Calculated properties

tetragonal aluminum arsenate in I-4 by r²SCAN => bulk modulus K 23 GPa; vs lab value: AlAsO4 (trigonal, P3121): bulk modulus = 36 GPa
rhombohedral BaRhAg2 in R3m by GGA-PBEsol => bulk modulus K 52 GPa
tetragonal Zr5WZn2 in I4/mmm by PET-OMAD-S (machine-learned potential) => bulk modulus K 107 GPa
orthorhombic ordered Ga0.25Al0.75 in Pmmm by r²SCAN => bulk modulus K 83 GPa
rhombohedral La2BiTe in R-3m by r2SCAN+rVV10 => bulk modulus K 57 GPa
orthorhombic Sr2CoO4 in Cmce by r2SCAN+U => bulk modulus K 117 GPa
AlNbO4 in F-43m by MACE-MPA-0 (machine-learned potential) => bulk modulus K 81 GPa
monoclinic Mg10Ni3O16 in C2/m by r2SCAN+U => bulk modulus K 147 GPa
BiMgGa2O6 in C2/c by r²SCAN => bulk modulus K 121 GPa
CaAg2Al3 in P6/mmm by r²SCAN => bulk modulus K 81 GPa
rhombohedral K7CaLu2B15O30 in R32 by r²SCAN => bulk modulus K 46 GPa
hexagonal CaScS2 in P63/mmc by PET-OMAD-S (machine-learned potential) => bulk modulus K 81 GPa